We ran r2SCAN on La₇S (Cmcm) and found that its dNN(La–S) is 2.96 Å and its closest La–La contact distance is 3.65 Å.
When n-type carriers in Zr₆O₁₁ (Pmm2) is calculated with HSE06 with spin–orbit coupling, the absolute Seebeck coefficient S(T = 900 K) at doping level N = 1e+18 cm⁻³ is -621 μV K⁻¹, the absolute Seebeck coefficient S(T = 900 K) at doping level N = 1e+19 cm⁻³ is -495 μV K⁻¹, the absolute Seebeck coefficient S(T = 900 K) at doping level N = 1e+20 cm⁻³ is -298 μV K⁻¹ and the absolute Seebeck coefficient S(T = 900 K) at doping level N = 1e+21 cm⁻³ is -107 μV K⁻¹.
We ran r2SCAN on Cu₂BaGe₂ (I4/mmm) and found that its Ba 5d PDOS at EF (states/eV/Ba atom) is 0.41, its Cu 3d PDOS at EF (states/eV/Cu atom) is 0.14, its Ge 4s PDOS at EF (states/eV/Ge atom) is 0.037 and its Ge 4p PDOS at EF (states/eV/Ge atom) is 0.48.
We ran PET-MAD-S 1.6+D3(BJ) (machine-learned potential) on BiScSb₂Se₂Te₄ (Pm) and found that its lowest ω_opt(Γ) (< 0 if imaginary) is 36.99 1/cm.